{"compound": "β-ReCl4", "method": "r2SCAN+rVV10", "phonon free energy Fph(50 K) [meV/atom]": 35, "phonon free energy Fph(100 K) [meV/atom]": 31, "phonon free energy Fph(200 K) [meV/atom]": 12, "phonon free energy Fph(298 K) [meV/atom]": -17, "phonon free energy Fph(600 K) [meV/atom]": -148, "phonon free energy Fph(1000 K) [meV/atom]": -381}
{"compound": "N4 P2 Sn1", "space_group": "Cmm2", "method": "DFT-r2SCAN", "phonon free energy Fph(50 K) [meV/atom]": 103, "phonon free energy Fph(100 K) [meV/atom]": 102, "phonon free energy Fph(200 K) [meV/atom]": 95, "phonon free energy Fph(298 K) [meV/atom]": 84, "phonon free energy Fph(600 K) [meV/atom]": 19, "phonon free energy Fph(1000 K) [meV/atom]": -117}